First-principles data

According to r2SCAN, Ag4CuS2 in R-3m has a DOS at E_F of 0.37 per eV per atom. At the r2SCAN level, Mg3Ba4 in R-3m shows a Fermi-level DOS projected onto Ba 5d orbitals (per eV per Ba atom) of 1.36. According to r2SCAN, Bi3Hf4Sc4As in I4mm has a volume of 23.0 A^3/atom. According to r2SCAN, Cd2Au4Sr in I4/mmm has a color coordinate L* of 88, a CIELAB a* of -5, a b* of 6 and a chroma C* of 8. According to r2SCAN+rVV10, a nanosheet of Ti2Te2P in R-3m (thickness of 3 layers) has an average DOS within approximately ±0.2 eV of the Fermi level of 0.394 states/eV per atom. According to r2SCAN, substitutional Cd on the Mo site in Al5Mo in R-3c (sublattice concentration 1/8) has a ΔE_sub of 3.60 eV. According to r2SCAN, Na3Sr2TaO6 in C2/m (at 600 K) has a third- to second-order force ratio F_3/F_2 in percent at classical thermal displacements of 26, a percent of heat-carrying phonon scattering due to four-phonon processes of 17 and a percentage contribution of tunneling to thermal conductivity of 20. At the HSE06 level, BiLi3S3 in R-3 shows an E_form of -1.04 eV/atom. At the r2SCAN level, ordered Nb2W0.5Mo2.5 in P4/mmm (remark: metallic, and in good metals electrons carry most of the heat) shows a Pugh's ratio B/G of 2.63, a longitudinal elastic wave velocity (v_l) of 5.87 km s⁻¹, a sound velocity v_T (shear mode) of 2.95 km s⁻¹, a mean sound velocity v_m of 3.31 km s⁻¹, a θ_D of 387 K and a κ_min of 1.0 W/(m·K). According to r2SCAN+rVV10, La6SbP2Te3 in C2/m has a (ρλ)_max (worst transport axis) of 50.5 ×10⁻¹⁶ Ω m². At the AMSET (on r2SCAN's bands) level, ZrGeO4 in Cmmm (wavelength: 193, thickness: 1200, diameter: 40, bias: 3, gap: HSE06, bands: semilocal) shows a photodiode electron mobility μ_n of 177.1 cm²/Vs and a μ_p in the photodiode of 20.6 cm²/Vs. According to r2SCAN, Hf2PdGe2 in C2/m has an intensity reflection coefficient at 450 nm of 45 %, an intensity reflection coefficient at 550 nm of 51 %, an intensity reflection coefficient at 633 nm of 51 % and an intensity reflection coefficient at 650 nm of 51 %. At the HSE06 level, MnVO4 in C2/m shows a highest Mn on-site moment magnitude within atom-centered spheres of 3.29 Bohr magnetons. At the HSE06 level, VBr2·2H2O in C2/m shows a theoretical minimum vertical gap between the valence and conduction bands of 3.97 eV. At the r2SCAN level, Sc7Rh2Bi2 in Imm2 shows a volume of 22.9 A^3/atom. At the r2SCAN level, RhNi8 in I4/mmm shows a bulk elastic modulus of 222 GPa. At the HSE06 level, Ba4Cu2S5O in C2/m shows a theoretical min. direct gap of 0.794 eV. At the r2SCAN level, Pb2O3 in R-3 shows a Fröhlich α (electrons) of 2.05, a stabilisation energy of the electron polaron of 111 meV, a m*_pol (electron) of 1.9 mₑ, a Fröhlich electron-phonon coupling parameter for holes of 2.33, a hole polaron stabilization energy of 122 meV and a hole effective mass including the polaron correction of 2.5 mₑ. At the r2SCAN level, ZrCrCuS4 in Cm (temperature: 300 K) shows a third- to second-order force ratio F_3/F_2 in percent at classical thermal displacements of 20, a percent of heat-carrying phonon scattering due to four-phonon processes of 13 and a percentage contribution of tunneling to thermal conductivity of 6. According to r2SCAN, In6ZrHf5 in Cmmm has an average interband ε₂ between 800 and 2500 nm of 17. At the r2SCAN+rVV10 level, CuYSrTe3 in Cmcm shows a ΔE_hull of 0.0 meV atom⁻¹, a cohesive energy (E_coh) of 4.41 eV/atom, a density of 5.87 g/cc and a formation energy with SOC of -1.409 eV/atom. At the r2SCAN level, Na2BaTa2O7 in I4/mmm shows a mean Bader charge on sodium atoms of 0.90 e, a mean Bader charge on barium atoms of 1.58 e, a mean Bader charge on tantalum atoms of 2.98 e and a mean Bader charge on oxygen atoms of -1.33 e. According to r2SCAN+U, MnMgAg2O4 in P2/m has a magnetic moment of 0.00 Bohr magnetons per atom. According to r2SCAN, MnYBa2S5 in Cmc2_1 (remark: With all its spins parallel, the crystal lies 25 meV per spin above this order in r2SCAN+rVV10, which is far less than in the model. So its spins don't follow the model, and none of these values can be relied on) has a mean Mn spin moment together with the spin it induces in its surroundings of 3.84 Bohr magnetons. According to r2SCAN+rVV10, Y8Si3Te4S in R-3m has a nearest-neighbour Y–Si distance of 2.84 Å, a nearest-neighbour Y–S distance of 2.88 Å and a nearest-neighbour Y–Te distance of 3.11 Å. According to r2SCAN, AlGeF5 in Immm has a fluorine 2p occupation number per atom of 5.6 and a mean energy of the filled fluorine 2p states measured from the valence band edge of -3.87 eV. At the r2SCAN+rVV10 level, InPd2Sr in Pnma shows a density of 7.66 g/cc, an E_compound − E_competing phases of 49 meV atom⁻¹, a cohesive energy (E_coh) of 4.02 eV/atom and a DOS at the Fermi level of 0.43 per eV per atom. According to r2SCAN, Al3Ag2Sr in P6/mmm (remark: without LO-TO splitting) has a highest-frequency Γ mode without LO–TO splitting of 345 cm⁻¹. According to r2SCAN, Ta3Fe8Ga in P3m1 has a theoretical SOC-corrected band gap of 0.00 eV. At the r2SCAN with hybrid band edges level, a-La0.8Nb0.2O1.7 on top of GaN (remark: a learned potential made the glass) shows a hole barrier from the semiconductor into the insulator of 0.563 eV. At the r2SCAN level, the (010) InAgMgSe3 surface in Cm (4.2 Å thick) shows an E_vac − E_CBM of 3.78 eV. According to r2SCAN, ZrNbC2 in R-3m has a bulk elastic modulus of 271 GPa.